| crystal | symmetry | functional | cell volume per atom [Å³ per atom] |
|---|---|---|---|
| La2ThO5 | R-3m, no. 166 | HSE06 | 15.6 |
| Li5TmMg2Ir2 | R-3m | PBE | 18.1 |
| SrBi2Se2S2 | R-3m | HSE06+D3 | 26.6 |
| YB6 | Pm-3m | PET-OMAD-S (machine-learned potential) | 9.7 |